First-principles data

| Compound | Method | Remark | Result |
|---|---|---|---|
| tetragonal AlGaAs₂(100) [zincblende (110)] covered by cubic MgSe(100) | r²SCAN+rVV10 | - | work of separation 0.728 J/m²; shortest distance across 2.60 Å; interface dipole -1.51 eV |
| hexagonal Ti₂AlC(0001) covered by rhombohedral PtTe(0001) | r²SCAN+rVV10 | - | work of separation 2.71 J/m²; shortest distance across 2.62 Å; contact potential 0.00474 eV |
| rhombohedral MgTiO₃(011̄2) covered by orthorhombic BaSiN₂(010) | r²SCAN+rVV10 | - | work of separation 0.649 J/m²; shortest distance across 2.22 Å; interface dipole -1.90 eV |
| MgAl₂Te₄ homobilayer | r²SCAN+rVV10 | this method failed a lab check: work of separation | work of separation 0.227 J/m² |
| monazite-type LaVO₄(001) covered by cubic CdTe(110) | r²SCAN+rVV10 | - | work of separation 0.51 J/m²; shortest distance across 2.31 Å; interface dipole 0.18 eV |
| rhombohedral InSe(0001) covered by hexagonal Ti(0001) | r²SCAN+rVV10 | this method failed a lab check: work of separation | work of separation 2.30 J/m² |
| monoclinic Ni₃Sn₄(201̄) covered by rhombohedral Pt₂Te₃(0001) | r²SCAN+rVV10 | - | work of separation 0.93 J/m²; shortest distance across 2.54 Å; contact potential 0.20 eV |
| cubic InP(110) covered by cubic ZrC(100) | r²SCAN+rVV10 | this method failed a lab check: work of separation | work of separation 0.983 J/m² |